{"formula": "RuNb2Ta", "sg": "#216", "xc": "r2SCAN meta-GGA", "cell volume V [Å³]": 265.7, "number of atoms in the cell": 16}
{"formula": "Al2Ni7Ge2", "sg": "#187", "xc": "AM05", "cell volume V (Z = 1) [Å³]": 130.5}
{"formula": "cubic perovskite strontium metasilicate", "xc": "r2SCAN+rVV10", "cell volume V (5 atoms) [Å³]": 48.82}
{"formula": "cobalt(III) phosphate", "sg": "#82", "xc": "r2SCAN meta-GGA", "cell volume V [Å³]": 183.2, "number of atoms in the cell": 12}
{"formula": "SnZnLi5Sb", "sg": "#187", "xc": "r2SCAN+rVV10", "cell volume V [Å³]": 154.2, "number of formula units Z": 1}
{"formula": "Au8WHf", "sg": "#65", "xc": "DFT (PBEsol)", "cell volume V [Å³]": 341.8, "number of formula units Z": 2}
{"formula": "NaMn(SeO4)2", "sg": "C2/m", "xc": "r2SCAN meta-GGA", "cell volume V [Å³]": 315.4, "number of formula units Z": 2}
{"formula": "Al2CoPd6", "sg": "#69", "xc": "HSE06 hybrid DFT", "remark": "not the ground state", "cell volume V [Å³]": 517.0, "number of formula units Z": 4}
{"formula": "Al3Au2AgSc3", "sg": "#159", "xc": "DFT (PBEsol)", "cell volume V [Å³]": 325.7, "number of formula units Z": 2}
{"formula": "Zn5Pt2Rh", "sg": "#139", "xc": "r2SCAN meta-GGA", "cell volume V [Å³]": 222.7, "number of formula units Z": 2}
{"formula": "chromium(III) tantalate", "sg": "#109", "xc": "r2SCAN meta-GGA", "cell volume V (Z = 4) [Å³]": 260.9, "volume per atom [Å³]": 10.87}
{"formula": "cryolite-type ScNa3Cl6", "xc": "r2SCAN+rVV10", "cell volume V [Å³]": 457.4, "number of formula units Z": 2}
{"formula": "Al", "sg": "Fm-3m", "xc": "DFT-LDA", "cell volume V (4 atoms) [Å³]": 63.30}
{"formula": "niobium tin carbide MAX phase", "sg": "#194", "xc": "rVV10", "cell volume V (Z = 2) [Å³]": 131.1}
{"formula": "Ti2YLiO6", "sg": "#146", "xc": "r2SCAN meta-GGA", "cell volume V (hexagonal axes, Z = 3) [Å³]": 351.6, "volume per atom [Å³]": 11.72}
{"formula": "ordered Mg0.25Zn0.75O", "sg": "#6", "xc": "DFT (PBEsol)", "cell volume V (16 atoms) [Å³]": 189.5}
{"formula": "SnPtCdLi", "sg": "#216", "xc": "DFT (PBEsol)", "cell volume V (Z = 4) [Å³]": 275.6, "volume per atom [Å³]": 17.23}
{"formula": "AlVCo", "sg": "#107", "xc": "DFT (PBEsol)", "cell volume V [Å³]": 73.29, "number of formula units Z": 2}
{"formula": "β-trilithium tantalate", "xc": "r2SCAN meta-GGA", "cell volume V (Z = 8) [Å³]": 595.2}
{"formula": "MoZrSeTe3", "sg": "#156", "xc": "rVV10", "cell volume V [Å³]": 165.8, "number of formula units Z": 1, "volume per atom [Å³]": 27.63}
{"formula": "zirconium(IV) silicate", "sg": "#216", "xc": "r2SCAN meta-GGA", "cell volume V (Z = 4) [Å³]": 559.5}
{"formula": "Bi12Rh4La", "sg": "#204", "xc": "r2SCAN+rVV10", "cell volume V [Å³]": 923.1, "number of formula units Z": 2, "volume per atom [Å³]": 27.15}
{"formula": "C16H4F6P2S2", "sg": "P-1", "xc": "rVV10", "remark": "doubtful: the cell isn't fully relaxed", "cell volume V [Å³]": 369.1, "number of formula units Z": 1, "volume per atom [Å³]": 12.30}
{"formula": "GeSnSTe", "sg": "Amm2", "xc": "DFT-LDA", "cell volume V [Å³]": 196.0, "number of formula units Z": 2}
{"formula": "bismuth tungsten oxide", "sg": "#12", "xc": "r2SCAN meta-GGA", "cell volume V (Z = 4) [Å³]": 498.2}
{"formula": "Zn2SrSb2", "sg": "#164", "xc": "DFT (PBEsol)", "cell volume V [Å³]": 132.5, "number of atoms in the cell": 5, "volume per atom [Å³]": 26.51}
{"formula": "NpIn2CdCl8", "sg": "#10", "xc": "r2SCAN+U", "cell volume V [Å³]": 384.0, "number of atoms in the cell": 12}
{"formula": "BiSb", "sg": "F-43m", "xc": "PBE+D3(BJ)", "cell volume V [Å³]": 348.9, "number of formula units Z": 4}
{"formula": "Mg3Ca4", "sg": "#139", "xc": "DFT (PBEsol)", "cell volume V (Z = 2) [Å³]": 449.9}
{"formula": "CaBaO2", "sg": "#194", "xc": "DFT-LDA", "cell volume V [Å³]": 128.3, "number of formula units Z": 2}
{"formula": "Al6GaInAs8", "sg": "#8", "xc": "SevenNet-l3i5+D3(BJ) (machine-learned potential)", "cell volume V [Å³]": 752.3, "number of formula units Z": 2}
{"formula": "AgInCr4S8", "sg": "F-43m", "xc": "r2SCAN meta-GGA", "cell volume V (56 atoms) [Å³]": 1075}